Compound & Symmetry & System & Theory & Remark & Result \\
\hline
IrCo$_5$Ag$_2$ & Amm2 & uniaxial strain ε = -0.5% along [001] & PBEsol+DMFT & - & largest long-lived d-shell local moment in the paramagnetic state 1.582 Bohr magnetons; highest instantaneous on-site magnetic moment of the d electrons 1.851 Bohr magnetons \\
Ta7Mo & P4/mmm & - & PBEsol+DMFT & - & largest long-lived d-shell local moment in the paramagnetic state 0.054 Bohr magnetons; highest instantaneous on-site magnetic moment of the d electrons 1.742 Bohr magnetons; QP mass enhancement 1.012 \\
Fe$_4$CoPdAu$_2$ & I4/mmm & - & PBEsol+DMFT & - & largest long-lived d-shell local moment in the paramagnetic state 2.510 Bohr magnetons; highest instantaneous on-site magnetic moment of the d electrons 2.736 Bohr magnetons \\
CrBiTe2 & #166 & under an applied pressure of 1.5 GPa & PBEsol+DMFT & - & largest long-lived d-shell local moment in the paramagnetic state 3.073 Bohr magnetons; highest instantaneous on-site magnetic moment of the d electrons 3.333 Bohr magnetons \\
BaYTi$_2$O$_6$ & P4/mmm & - & PBEsol+DMFT & - & largest long-lived d-shell local moment in the paramagnetic state 0.178 Bohr magnetons; highest instantaneous on-site magnetic moment of the d electrons 1.258 Bohr magnetons; QP mass enhancement 1.369 \\
Pt$_2$Ni$_2$CuRu$_3$ & Fmmm & ε$_{biax}$ = -2% in the (001) plane & PBEsol+DMFT & - & largest long-lived d-shell local moment in the paramagnetic state 0.354 Bohr magnetons; highest instantaneous on-site magnetic moment of the d electrons 1.592 Bohr magnetons; QP mass enhancement 1.340 \\
dhcp palladium & - & - & PBEsol+DMFT & - & largest long-lived d-shell local moment in the paramagnetic state 0.141 Bohr magnetons; highest instantaneous on-site magnetic moment of the d electrons 0.741 Bohr magnetons; QP mass enhancement 1.301 \\
LaY$_2$Co$_4$Ga$_2$ & C2/m & - & PBEsol+DMFT & - & largest long-lived d-shell local moment in the paramagnetic state 0.439 Bohr magnetons; highest instantaneous on-site magnetic moment of the d electrons 1.504 Bohr magnetons; QP mass enhancement 1.551 \\
nickel monoboride (NiB) & Cmcm & Br incorporated on the B sublattice, 1-in-12 replacement & PBEsol+DMFT & - & largest long-lived d-shell local moment in the paramagnetic state 0.049 Bohr magnetons; highest instantaneous on-site magnetic moment of the d electrons 1.064 Bohr magnetons \\
CaRuCuSi$_2$ & I$\bar{4}$m2 & - & PBEsol+DMFT & - & largest long-lived d-shell local moment in the paramagnetic state 0.105 Bohr magnetons; highest instantaneous on-site magnetic moment of the d electrons 1.403 Bohr magnetons; QP mass enhancement 1.082 \\
TlFeH$_6$ & R$\bar{3}$ & - & PBEsol+DMFT & not the ground state & largest long-lived d-shell local moment in the paramagnetic state 2.286 Bohr magnetons; highest instantaneous on-site magnetic moment of the d electrons 2.533 Bohr magnetons \\
Mn$_2$NiIn$_3$ & P4/mmm & ε$_{biax}$ = +2% in the (110) plane & PBEsol+DMFT & - & largest long-lived d-shell local moment in the paramagnetic state 3.299 Bohr magnetons; highest instantaneous on-site magnetic moment of the d electrons 3.487 Bohr magnetons \\